First-principles data

formula & space group & functional & result \\
\hline
CaMnRh & P4/nmm & r2SCAN & ΔH$_{f}$ -0.36 eV per atom \\
CrPd$_{4}$Pt$_{3}$ & Immm & r2SCAN & DOS(E$_{F}$) (with SOC) 1.30 per eV per atom \\
CaTi2IrO8 & Cmmm & r2SCAN with spin–orbit coupling & MAE/V 8.44 MJ/m³; MAE 7.2 meV per magnetic atom \\
ordered SnSe$_{0.8}$Te$_{0.2}$ & R$\bar{3}$m & PBEsol & lowest optical phonon frequency at Γ (imaginary shown as negative) 30.68 cm⁻¹ \\